First-principles data

crystal	symmetry	case	theory	remark	result
BaAl2Te4	P4/nbm	electrons	r2SCAN+SOC	-	maximum PF/τ at 300 K 3.0 ×10¹⁰ W/(m K² s); maximum PF/τ at 600 K 9.5 ×10¹⁰ W/(m K² s); maximum PF/τ at 900 K 17 ×10¹⁰ W/(m K² s)
Ga4Pd2RhSr	R-3m, no. 166	-	r²SCAN	-	absorption cross section per unit volume of a small sphere in water from 400 to 700 nm 24 μm²/μm³; absorption cross section per unit volume of a small sphere in water from 700 to 1350 nm 6.0 μm²/μm³
CuPd2Mg4	R-3m, no. 166	-	r²SCAN	-	average Mg Bader charge 1.51 e; average Pd Bader charge -2.56 e; average Cu Bader charge -0.95 e
Ti3C2O	C2/m, no. 12	molybdenum dopant on a titanium site (site 1 of 2), 1 in 18	HSE	-	ΔE_sub 2.29 eV
InZnLuY	I4/mmm, no. 139	-	rVV10	-	density of states within about 0.4 eV of the Fermi energy 0.655 states/eV per atom
SnCo3Te5	P2/m, no. 10	-	r²SCAN	-	total spin magnetic moment with spin-orbit coupling 1.24 μB per formula unit
SrGe2O5(100)	P-1, no. 2	top layer O, then Sr	r²SCAN	-	E_surf 0.92 J m-2
RuMgO4	P2/c, no. 13	-	HSE	-	magnitude of the largest Ru magnetic moment within atomic spheres 0.91 Bohr magnetons; magnitude of the largest O magnetic moment within atomic spheres 0.22 Bohr magnetons
NbRb2SCl5	I4mm, no. 107	-	r2SCAN+rVV10	-	in-plane (ab) electron effective mass 1.4 m0
ZrSn2S2Se4	P3m1	-	MACE-MPA-0+D3(BJ) (machine-learned potential)	-	lowest Γ-point phonon frequency excluding acoustic modes (imaginary reported as negative) 18.00 cm^-1
interface between PdCu3 and AlN(0001)	-	-	r²SCAN	-	interfacial energy per unit area (γ_int) 1.90 J m-2
AuAgTiHf	P4mm, no. 99	-	r²SCAN	-	quadrupole asymmetry parameter for hafnium 0.00; zz component of the Ti electric-field-gradient tensor in its principal axis system 1.99 ×10²¹ V/m²; quadrupole asymmetry parameter for titanium 0.00
VTlCl3(21-30)	P6_3/mmc, no. 194	-	r2SCAN+rVV10	-	E_surf 0.25 J m-2
TiMg3ScSb4	C2, no. 5	-	r2SCAN+rVV10	-	E_form -0.58 eV atom⁻¹
α-LiFeO2-type lithium indate	-	conduction-band electrons	r2SCAN+SOC	-	thermopower at 600 K for a doping level of 1e+18 cm⁻³ -432 μV K⁻¹; thermopower at 600 K for a doping level of 1e+19 cm⁻³ -239 μV K⁻¹; thermopower at 600 K for a doping level of 1e+20 cm⁻³ -85 μV K⁻¹
amorphous B32Ge23Zr23Si22 oxide	-	-	r2SCAN+rVV10	a learned potential made the glass; this method failed its lab check; its conductivities tend to be low	thermal conductivity (Allen-Feldman, 600 K) 0.697 W/mK
PbCs	I4_1/acd, no. 142	at 300 K	r²SCAN	-	phonon thermal conductivity along the a axis 0.19 W/mK; b-axis lattice thermal conductivity 0.19 W/mK; κ_L,c 0.19 W/mK
Al3NaCs2F12	R-3m, no. 166	-	r2SCAN shifted to the HSE06 gap	-	zero-frequency electronic refractive index 1.42; optical permittivity ε_opt 2.01; refractive index n (λ = 589 nm) 1.42; Δn (long-wavelength limit) 0.003; double refraction for 589 nm light 0.003; Abbe number 110
Sc5CS5	C2/m, no. 12	-	r²SCAN	-	electronic DOS at the Fermi energy 0.21 per eV per atom
Ni4Co2FeMn	P4mm, no. 99	zinc dopant on a nickel site (next to 4 Co, 4 Fe and 4 Ni), 1 in 16	PET-OMat-S (machine-learned potential)	-	ΔE_sub 0.04 eV
GaAu3La2	Pmm2, no. 25	-	r²SCAN	-	elastic constant C11 81.7 GPa; elastic constant C12 55.7 GPa; elastic constant C13 57.2 GPa; elastic constant C22 155 GPa; elastic constant C23 91.9 GPa; elastic constant C33 149 GPa
Rb3RhO3	Cmcm	-	r2SCAN shifted to the HSE06 gap	-	calculated absorption threshold measured from the band-gap energy 0.21 eV; photon energy at which the direct absorption coefficient reaches 10 μm⁻¹ 3.98 eV; linear absorption coefficient (direct transitions, 589 nm) 0.00 per μm; theoretical maximum power conversion efficiency of a 0.5 μm thick solar cell from direct absorption 4.5 %
Ba2Si3O12Te2	P2_13, no. 198	-	HSE	-	calculated smallest valence-to-conduction band separation at the same k-point 5.00 eV; calculated electronic band gap E_g with SOC included 4.78 eV
CuZr3S	Cmcm, no. 63	-	r²SCAN	-	average Zr Bader charge 1.21 e; average Cu Bader charge -1.80 e; average S Bader charge -1.84 e
Tl2Cs4O	R-3m, no. 166	-	r²SCAN	-	distance between the nearest cesium and oxygen atoms 2.78 Å; nearest-neighbour Tl–Tl distance 3.21 Å
Ag2BaAsTe4	I222, no. 23	-	r2SCAN+rVV10	-	volume per atom 32.0 A^3/atom
baddeleyite (zirconium(IV) oxide)	-	titanium–fluorine defect pair (Ti_Zr–F_i)	r²SCAN	Ti_Zr–F_i can rearrange into a lower defect; F_i can rearrange into a lower defect	E_bind for Ti_Zr⁰ + F_i⁻¹ → (Ti_Zr–F_i)⁻¹ (positive if bound) 0.18 eV; E_bind for Ti_Zr⁻¹ + F_i⁻¹ → (Ti_Zr–F_i)⁻² (positive if bound) 0.05 eV
C10H10N2S6Zn	C2/c, no. 15	carbon vacancy, site 8f at 0.05 0.26 0.06, in equilibrium with the phases into which the crystal would decompose	r2SCAN+rVV10 with HSE06 band edges	further charges may be stable	defect formation enthalpy with the Fermi energy at midgap 0.46 eV
BaPdIn3	Cmcm	-	r²SCAN	-	distance between the nearest palladium and indium atoms 2.69 Å; distance between the nearest barium and indium atoms 3.55 Å
CrDyTeO6	P-31c, no. 163	-	r2SCAN+U	-	elastic constant C11 309 GPa; elastic constant C12 134 GPa; elastic constant C13 111 GPa; elastic constant C33 204 GPa; elastic constant C44 92.5 GPa; elastic constant C15 24.1 GPa
In3Mg5Sr2	Ibam, no. 72	-	r²SCAN	-	electronic DOS at the Fermi energy 0.54 per eV per atom
BeZnTe2	Cm, no. 8	-	r2SCAN and r2SCAN+rVV10	signs depend on the cell's orientation	ionic part of the EO coefficient r11 0.16 pm/V; ionic part of the EO coefficient r42 -0.09 pm/V; ionic part of the EO coefficient r23 -0.34 pm/V; ionic part of the EO coefficient r31 -0.08 pm/V; ionic part of the EO coefficient r53 -0.19 pm/V; ionic part of the EO coefficient r33 0.05 pm/V